{"formula": "calcium gallium nitride (Ca₂GaN)", "sg": "Cmcm, #63", "xc": "r2SCAN meta-GGA", "C_abs/V of a small sphere in water (400–700 nm) [μm²/μm³]": 21, "C_abs/V of a small sphere in water (700–1350 nm) [μm²/μm³]": 6.5}
{"formula": "indium hafnium sulfide (In₂HfS₃)", "sg": "P2₁/m, #11", "xc": "r2SCAN+rVV10", "C_abs/V of a small sphere in water (400–700 nm) [μm²/μm³]": 9.7, "C_abs/V of a small sphere in water (700–1350 nm) [μm²/μm³]": 1.4}
{"formula": "Sc₄AuSiN", "sg": "Cmcm, #63", "xc": "r2SCAN meta-GGA", "C_abs/V of a small sphere in water (400–700 nm) [μm²/μm³]": 15, "C_abs/V of a small sphere in water (700–1350 nm) [μm²/μm³]": 5.7}
{"formula": "intermetallic LaYAuZn", "sg": "P4mm, #99", "xc": "r2SCAN meta-GGA", "C_abs/V of a small sphere in water (400–700 nm) [μm²/μm³]": 24, "C_abs/V of a small sphere in water (700–1350 nm) [μm²/μm³]": 5.7}
{"formula": "intermetallic Ta₄VMo₅", "sg": "P4/mmm, #123", "xc": "r2SCAN meta-GGA", "C_abs/V of a small sphere in water (400–700 nm) [μm²/μm³]": 12, "C_abs/V of a small sphere in water (700–1350 nm) [μm²/μm³]": 4.2}
{"formula": "intermetallic Sr₃In₁₁", "sg": "Immm, #71", "xc": "r2SCAN meta-GGA", "C_abs/V of a small sphere in water (400–700 nm) [μm²/μm³]": 12, "C_abs/V of a small sphere in water (700–1350 nm) [μm²/μm³]": 4.3}
{"formula": "intermetallic Hf₃Zr₃GaBi₂", "sg": "P-62m, #189", "xc": "r2SCAN meta-GGA", "C_abs/V of a small sphere in water (400–700 nm) [μm²/μm³]": 14, "C_abs/V of a small sphere in water (700–1350 nm) [μm²/μm³]": 4.0}
{"formula": "intermetallic Zn₃Ga₃Al₂", "sg": "P-1, #2", "xc": "r2SCAN meta-GGA", "C_abs/V of a small sphere in water (400–700 nm) [μm²/μm³]": 3.8, "C_abs/V of a small sphere in water (700–1350 nm) [μm²/μm³]": 1.3}
{"formula": "magnesium rhodium indium germanide (Mg₃RhIn₃Ge₂)", "sg": "P-62m, #189", "xc": "r2SCAN meta-GGA", "C_abs/V of a small sphere in water (400–700 nm) [μm²/μm³]": 12, "C_abs/V of a small sphere in water (700–1350 nm) [μm²/μm³]": 3.7}
{"formula": "LaCuAuSi2", "sg": "I-4m2", "xc": "r2SCAN meta-GGA", "C_abs/V of a small sphere in water (400–700 nm) [μm²/μm³]": 14, "C_abs/V of a small sphere in water (700–1350 nm) [μm²/μm³]": 6.5}
{"formula": "intermetallic HfNiRhZn", "sg": "I-4m2, #119", "xc": "r2SCAN meta-GGA", "C_abs/V of a small sphere in water (400–700 nm) [μm²/μm³]": 15, "C_abs/V of a small sphere in water (700–1350 nm) [μm²/μm³]": 4.6}
{"formula": "Y₄SnSbTe₂", "sg": "P2/m, #10", "xc": "r2SCAN+rVV10", "C_abs/V of a small sphere in water (400–700 nm) [μm²/μm³]": 14, "C_abs/V of a small sphere in water (700–1350 nm) [μm²/μm³]": 6.5}
{"formula": "La2Ir2CuSi3", "sg": "Amm2", "xc": "r2SCAN meta-GGA", "C_abs/V of a small sphere in water (400–700 nm) [μm²/μm³]": 15, "C_abs/V of a small sphere in water (700–1350 nm) [μm²/μm³]": 5.9}
{"formula": "rhodium palladium silicide (Rh₄Pd₅Si₄)", "sg": "I4/m, #87", "xc": "r2SCAN meta-GGA", "C_abs/V of a small sphere in water (400–700 nm) [μm²/μm³]": 18, "C_abs/V of a small sphere in water (700–1350 nm) [μm²/μm³]": 5.3}
{"formula": "intermetallic BaSr₂CaAu", "sg": "P4/mmm, #123", "xc": "r2SCAN meta-GGA", "C_abs/V of a small sphere in water (400–700 nm) [μm²/μm³]": 47, "C_abs/V of a small sphere in water (700–1350 nm) [μm²/μm³]": 9.2}
{"formula": "Ba3Zn2Sb2As2", "sg": "C2/m", "xc": "r2SCAN+rVV10", "C_abs/V of a small sphere in water (400–700 nm) [μm²/μm³]": 8.0, "C_abs/V of a small sphere in water (700–1350 nm) [μm²/μm³]": 1.5}
{"formula": "intermetallic BaCuAl", "sg": "Pnma, #62", "xc": "r2SCAN meta-GGA", "C_abs/V of a small sphere in water (400–700 nm) [μm²/μm³]": 24, "C_abs/V of a small sphere in water (700–1350 nm) [μm²/μm³]": 5.9}
{"formula": "intermetallic Ag₄Au₄Bi", "sg": "I4/mmm, #139", "xc": "r2SCAN meta-GGA", "C_abs/V of a small sphere in water (400–700 nm) [μm²/μm³]": 20, "C_abs/V of a small sphere in water (700–1350 nm) [μm²/μm³]": 3.6}
{"formula": "NaHg", "sg": "Cmcm", "xc": "r2SCAN meta-GGA", "C_abs/V of a small sphere in water (400–700 nm) [μm²/μm³]": 38, "C_abs/V of a small sphere in water (700–1350 nm) [μm²/μm³]": 3.4}
{"formula": "intermetallic Ni₉Cu₂Zn", "sg": "P4/mmm, #123", "xc": "r2SCAN meta-GGA", "C_abs/V of a small sphere in water (400–700 nm) [μm²/μm³]": 19, "C_abs/V of a small sphere in water (700–1350 nm) [μm²/μm³]": 3.6}
{"formula": "intermetallic Dy₄CoCd", "sg": "F-43m, #216", "xc": "r2SCAN meta-GGA", "C_abs/V of a small sphere in water (400–700 nm) [μm²/μm³]": 14, "C_abs/V of a small sphere in water (700–1350 nm) [μm²/μm³]": 5.2}
{"formula": "TiSbS₄", "sg": "P2/m, #10", "xc": "r2SCAN+rVV10", "C_abs/V of a small sphere in water (400–700 nm) [μm²/μm³]": 12, "C_abs/V of a small sphere in water (700–1350 nm) [μm²/μm³]": 5.1}
{"formula": "intermetallic Hf₅Al₁₁", "sg": "P4mm, #99", "xc": "r2SCAN meta-GGA", "C_abs/V of a small sphere in water (400–700 nm) [μm²/μm³]": 11, "C_abs/V of a small sphere in water (700–1350 nm) [μm²/μm³]": 4.3}
{"formula": "intermetallic Ta₄WIr₅", "sg": "P4/mmm, #123", "xc": "r2SCAN meta-GGA", "C_abs/V of a small sphere in water (400–700 nm) [μm²/μm³]": 8.3, "C_abs/V of a small sphere in water (700–1350 nm) [μm²/μm³]": 8.0}